DFT results

Crystal & Symmetry & Method & Remark & Result \\
\hline
tetragonal strontium hafnium tin oxide Sr2HfSnO6 & P4/m & GGA-PBEsol & - & unit cell volume 134.3 Å³; number of formula units Z 1 \\
hexagonal nickel germanide Ni5Ge2 & P63cm & r²SCAN & - & conventional cell volume (Z = 6) 482.2 Å³; volume per atom 11.48 Å³ \\
orthorhombic intermetallic TaPt2 & Cmcm & r²SCAN & - & conventional cell volume (12 atoms) 193.4 Å³ \\
NH4YbP2O7 & P21/c & r²SCAN & - & cell volume V 687.0 Å³; number of formula units Z 4 \\
rock-salt MgSe & Fm-3m & GGA-PBE & - & unit cell volume 171.5 Å³; number of atoms in the cell 8 \\
FeCoNi2B4 & Pm & GGA-PBE & - & cell volume V 63.42 Å³; number of formula units Z 1 \\
monoclinic sodium tantalum niobium oxide Na2TaNbO6 & Pm & GGA-PBEsol & - & unit cell volume 123.3 Å³; number of formula units Z 1 \\
tetragonal As2 O1 Sr4 & I4/mmm & HSE & - & cell volume V 384.3 Å³; number of formula units Z 2; volume per atom 27.45 Å³ \\
tetragonal vanadium copper silicide VCuSi & P4/nmm & r²SCAN & - & unit cell volume 75.12 Å³; number of atoms in the cell 6; volume per atom 12.52 Å³ \\
Sr4AuIn & C2/c & r²SCAN & - & cell volume 961.0 Å³; number of formula units Z 4; volume per atom 40.04 Å³ \\
hexagonal cadmium antimonide CdSb & P63/mmc & GGA-PBE & - & unit-cell volume 111.8 Å³; number of formula units Z 2 \\
rhombohedral zinc phosphide ZnP3 & R-3m & GGA-PBE & - & unit cell volume (hexagonal axes, Z = 6) 416.3 Å³; volume per atom 17.34 Å³ \\
cubic cerium holmium protactinium oxide Ce2Ho3Pa3O16 & Im-3m & HSE & - & unit-cell volume 1227 Å³; number of atoms in the cell 96 \\
orthorhombic ordered Cd0.5Hg0.5Se & Pmn21 & GGA-PBEsol & - & unit cell volume (8 atoms) 227.9 Å³; volume per atom 28.49 Å³ \\
Na5ICl4 & I4/m & r²SCAN+rVV10 & - & unit cell volume 479.4 Å³; number of formula units Z 2; volume per atom 23.97 Å³ \\
B2 MgY & Pm-3m & r²SCAN & - & unit-cell volume (Z = 1) 55.53 Å³ \\
NbAs2 & C2/m & MACE-MPA-0 (machine-learned potential) & - & conventional cell volume 216.9 Å³; number of formula units Z 4 \\
PbHfO3 & I4/m & SevenNet-l3i5 (machine-learned potential) & - & conventional cell volume (Z = 8) 710.3 Å³; volume per atom 17.76 Å³ \\
monoclinic tantalum bromide TaBr4 & C2/m & r²SCAN+rVV10 & - & conventional cell volume 572.8 Å³; number of atoms in the cell 20 \\
triclinic Al16 Ga8 In7 Ir1 O48 & P1 & HSE & - & volume of the conventional unit cell (80 atoms) 931.2 Å³ \\
trigonal zinc hafnium nitride Zn6Hf7N14 & P3 & r²SCAN & - & cell volume 337.2 Å³; number of atoms in the cell 27; volume per atom 12.49 Å³ \\
orthorhombic N2 O1 Ta1 Y1 & Pmc21 & r²SCAN & - & cell volume 130.2 Å³; number of atoms in the cell 10 \\
HfBO & P-3m1 & r²SCAN+rVV10 & - & cell volume V 70.62 Å³; number of formula units Z 2 \\
cubic manganese iridium germanide Mn4Ir7Ge6 & Im-3m & r²SCAN & - & conventional cell volume 519.2 Å³; number of formula units Z 2 \\
YAg & Pm-3m & revPBE+D3 & - & cell volume V (Z = 1) 45.72 Å³; volume per atom 22.86 Å³ \\
MoCl3 & Pm-3m & SevenNet-0 (machine-learned potential) & - & volume of the unit cell (4 atoms) 129.3 Å³ \\
cubic lithium aluminum carbide LiAlC & F-43m & rev-vdW-DF2 & - & unit cell volume (12 atoms) 118.3 Å³ \\
Eu2HF3 & P-62m & r²SCAN & - & conventional cell volume 262.6 Å³; number of formula units Z 3; volume per atom 14.59 Å³ \\
orthorhombic Se3 Sr2 Te3 Zr2 & Amm2 & DFT-LDA & - & unit-cell volume 587.0 Å³; number of formula units Z 2; volume per atom 29.35 Å³ \\
orthorhombic intermetallic MgScGa & Pnma & PET-OMAD-S (machine-learned potential) & - & unit cell volume 234.7 Å³; number of formula units Z 4; volume per atom 19.56 Å³ \\
rhombohedral lithium magnesium fluoride Li2MgF4 & R-3m & rev-vdW-DF2 & - & unit cell volume (hexagonal axes, 21 atoms) 216.1 Å³ \\
CrPt4 & I4/m & GGA-PBEsol & not the ground state & unit-cell volume 143.6 Å³; number of formula units Z 2 \\